Computed values

[r²SCAN] Sr2La2O5 (space group Cmcm): ion-clamped dielectric constant (r²SCAN) = 3.87
[r²SCAN] CdMoSeO6 (space group P21212): ion-clamped dielectric constant (r²SCAN) = 4.49